- monoclinic TmMoO$_{4}$F in C2/m, Nb substituting for Mo: r²SCAN with HSE06 band edges (remark: further charges may be stable) no-phonon line energy for electron trapping by the defect in charge state 0 3.62 eV, structural relaxation energy after a defect of charge 0 captures an electron 0.99 eV, ⟨ħω⟩ (e⁻ capture, initial q = 0) 63 meV, Huang–Rhys factor S (lower bound, electron capture, q = 0) 15.7, PL peak position for radiative electron capture by the 0 charge state 2.63 eV
- tetragonal MgCdSe$_{2}$ in P-4m2, Li substituting for Mg: r²SCAN+rVV10 with HSE06 band edges (remark: further charges may be stable) no-phonon line energy for electron trapping by the defect in charge state 0 1.87 eV, structural relaxation energy after a defect of charge 0 captures an electron 0.47 eV, ⟨ħω⟩ (e⁻ capture, initial q = 0) 25 meV, Huang–Rhys factor S (lower bound, electron capture, q = 0) 19.1, classical nonradiative multiphonon (NMP) barrier for electron capture in charge state 0 1.03 eV, PL peak position for radiative electron capture by the 0 charge state 1.40 eV
- wurtzite-derived Mg$_{2}$SbN$_{3}$ in Cmc2$_{1}$, C substituting for N, Wyckoff site 4a, x = 0, y = 0.35, z = 0.88: r²SCAN with HSE06 band edges (remark: further charges may be stable) ZPL energy for hole capture by the -1 charge state 1.45 eV, d$_{FC}$ (hole capture, initial charge state -1) 0.46 eV, average vibrational quantum for hole capture by a center of charge -1 53 meV, Huang–Rhys factor S (lower bound, hole capture, q = -1) 8.6, classical hole capture barrier (q = -1) 0.53 eV, luminescence peak if a centre of charge -1 captures a hole radiatively 0.99 eV
- rhombohedral antimony(III) iodide in R-3, Te substituting for Sb: r²SCAN+rVV10 with HSE06 band edges ZPL energy for hole capture by the -1 charge state 1.35 eV, d$_{FC}$ (hole capture, initial charge state -1) 0.41 eV, average vibrational quantum for hole capture by a center of charge -1 9 meV, Huang–Rhys factor S (lower bound, hole capture, q = -1) 44.2, classical hole capture barrier (q = -1) 0.53 eV, luminescence peak if a centre of charge -1 captures a hole radiatively 0.93 eV